Simulation summary

We ran DFT-PBE on tetragonal iron niobium oxide FeNbO4 in I-4m2 (remark: not the ground state) and found that its cell volume V is 152.5 Å³, its number of formula units Z is 2 and its volume per atom is 12.71 Å³.

When tetragonal copper mercury gallium sulfide CuHg2GaS4 in I-42m is calculated with HSEsol, the unit-cell volume is 343.5 Å³, the number of formula units Z is 2 and the volume per atom is 21.47 Å³.

When monoclinic indium gallium arsenide InGaAs2 in Cm is calculated with DFT-PBE, the conventional cell volume is 427.2 Å³ and the number of formula units Z is 4.

We ran DFT (LDA) on anti-CdI2-type Ti2O and found that its unit cell volume (3 atoms) is 34.69 Å³.

We ran DFT-PBE on orthorhombic TaCaO2N in Pnma and found that its volume of the conventional unit cell is 248.8 Å³ and its number of atoms in the cell is 20.

When monoclinic Co2GeS2Se in P21 is calculated with DFT-PBEsol, the conventional cell volume is 168.4 Å³ and the number of formula units Z is 2.

We ran DFT (r2SCAN) on rhombohedral magnesium zirconium fluoride MgZrF6 in R-3 and found that its unit-cell volume (hexagonal axes) is 366.2 Å³ and its number of formula units Z is 3.

We ran PBE+U on trigonal barium beryllium vanadium oxide BaBe2V2O8 in P-3m1 and found that its conventional cell volume (Z = 1) is 194.6 Å³.

When tetragonal bismuth oxide Bi2O3 in P-421c is calculated with PET-OMat-S+D3(BJ) (machine-learned potential), the volume of the conventional unit cell is 337.8 Å³ and the number of atoms in the cell is 20.

When orthorhombic tin hafnium oxide SnHfO4 in Cmmm is calculated with DFT (r2SCAN), the volume of the unit cell is 147.6 Å³ and the number of atoms in the cell is 12.

We ran r2SCAN+rVV10 on ScAs3Se6 in P-1 and found that its unit cell volume is 509.0 Å³, its number of formula units Z is 2 and its volume per atom is 25.45 Å³.

When CaPtAsN in P4/nmm is calculated with r2SCAN+SOC, the unit cell volume (8 atoms) is 136.1 Å³.

When hexagonal Sr-Ag-Al-Ga compound SrAg3AlGa in P63/mmc is calculated with DFT (r2SCAN), the unit cell volume is 248.5 Å³ and the number of formula units Z is 2.

We ran r2SCAN+rVV10 on orthorhombic indium gallium antimonide In3Ga2Sb5 in Cmc21 and found that its unit cell volume is 1280 Å³ and its number of formula units Z is 4.

We ran PET-MAD-S 1.6 (machine-learned potential) on rhombohedral In2Al3AsBi4 in R3m and found that its unit cell volume (hexagonal axes, Z = 3) is 978.5 Å³.

When hexagonal Ti-In-Sn compound Ti6InSn2 in P-62m is calculated with DFT-PBEsol, the unit cell volume is 166.5 Å³ and the number of atoms in the cell is 9.

When hexagonal Ti-Au-Ga compound TiAuGa in P63/mmc is calculated with r2SCAN+rVV10, the cell volume V (Z = 2) is 97.26 Å³ and the volume per atom is 16.21 Å³.

When rhombohedral CuHPO4 in R-3 is calculated with DFT (r2SCAN), the unit cell volume (hexagonal axes) is 1486 Å³, the number of atoms in the cell is 126 and the volume per atom is 11.79 Å³.

We ran DFT (LDA) on cubic PdSiSe in P213 and found that its volume of the conventional unit cell is 203.9 Å³, its number of formula units Z is 4 and its volume per atom is 16.99 Å³.

We ran PET-OMat-S (machine-learned potential) on orthorhombic Mn-Fe-Ni compound Mn2Fe3Ni7 in Fmmm and found that its cell volume is 544.9 Å³ and its number of formula units Z is 4.

When orthorhombic PbSnGe4Si10 in Amm2 is calculated with DFT (r2SCAN), the unit cell volume (32 atoms) is 720.3 Å³.

We ran PET-OMat-S (machine-learned potential) on monoclinic yttrium scandium indium nitride Y3Sc2InN6 in Cm and found that its unit cell volume (24 atoms) is 321.5 Å³.

When tetragonal tantalum cobalt silicide Ta8CoSi3 in P422 is calculated with DFT (LDA), the unit-cell volume is 184.3 Å³ and the number of formula units Z is 1.

We ran rev-vdW-DF2 on hexagonal NbSeTe in P63mc and found that its volume of the unit cell (Z = 2) is 151.9 Å³ and its volume per atom is 25.32 Å³.